SOGGA gives ordered SnS0.25Se0.75 (space group Cmmm, orthorhombic) a cell volume V of 402.9 Å³ and a number of atoms in the cell of 16. r2SCAN gives Co3PtAl4 (space group P4/mmm) a cell volume V (Z = 1) of 97.84 Å³ and a volume per atom of 12.23 Å³. r2SCAN gives InSb (space group P4_2/mnm, tetragonal) a cell volume V of 297.7 Å³ and a number of formula units Z of 4. r2SCAN gives Cu3Pd4O12 (space group Im-3, cubic) a cell volume V of 402.0 Å³, a number of formula units Z of 2 and a volume per atom of 10.58 Å³. r2SCAN gives AgMg2GaSe4 (space group Pmn2_1, orthorhombic) a cell volume V of 409.8 Å³ and a number of formula units Z of 2. r2SCAN+D3(BJ) gives hexagonal ZnSe a cell volume V (4 atoms) of 89.53 Å³. GAM gives Sc3Ir2Sn3 (space group P-62m) a cell volume V (Z = 1) of 160.3 Å³. PBEsol gives hexagonal MgB2 a cell volume V (3 atoms) of 28.45 Å³. r2SCAN gives Mg3Zn2In (space group P4/mmm, tetragonal) a cell volume V of 115.3 Å³ and a number of atoms in the cell of 6. r2SCAN+rVV10 gives Re2C (space group P6_3/mmc, hexagonal) a cell volume V of 68.70 Å³ and a number of atoms in the cell of 6. PBEsol gives LiInAuSn (space group F-43m, cubic) a cell volume V (Z = 4) of 319.1 Å³ and a volume per atom of 19.95 Å³. SevenNet-l3i5 (machine-learned potential) predicts that Ti3NbCo8 (space group P-4m2, tetragonal) has a cell volume V of 148.6 Å³ and a number of formula units Z of 1. r2SCAN+rVV10 predicts that CrIr2O7 (space group P21/c) has a cell volume V (40 atoms) of 405.2 Å³. r2SCAN predicts that CsSmW2O8 (space group P-3m1, trigonal) has a cell volume V (Z = 1) of 265.7 Å³. r2SCAN predicts that DyNiB4 (space group I4/mmm) has a cell volume V (48 atoms) of 477.6 Å³. vdW-DF3-opt2 gives Pd2MnSn (space group Fm-3m, cubic) a cell volume V (Z = 4) of 258.1 Å³ and a volume per atom of 16.13 Å³. PET-MAD-S 1.6 (machine-learned potential) predicts that BP (space group P4_2/mnm, tetragonal) has a cell volume V of 98.45 Å³, a number of formula units Z of 4 and a volume per atom of 12.31 Å³. rev-vdW-DF2 gives Ge2Ga2S5 (space group P-3m1, trigonal) a cell volume V of 173.9 Å³ and a number of atoms in the cell of 9. PBEsol predicts that NaCuV2O6 (space group I222, orthorhombic) has a cell volume V (40 atoms) of 393.2 Å³ and a volume per atom of 9.830 Å³. HSE06 predicts that KNaLaNbO5 (space group P4/nmm, tetragonal) has a cell volume V of 278.6 Å³ and a number of atoms in the cell of 18. r2SCAN+rVV10 predicts that Tl3Pu3HfTe8 (space group R-3m, rhombohedral) has a cell volume V (hexagonal axes, Z = 3) of 1643 Å³. PET-OMAD-S (machine-learned potential) gives R8 Ge (space group R-3) a cell volume V (hexagonal axes, 24 atoms) of 489.3 Å³. PET-OMAD-S (machine-learned potential) predicts that ordered CaS0.75Se0.25 (space group Pm-3m, cubic) has a cell volume V (8 atoms) of 184.5 Å³. optB88-vdW gives Ba2Si3Ge (space group Imm2, orthorhombic) a cell volume V of 325.3 Å³, a number of formula units Z of 2 and a volume per atom of 27.11 Å³.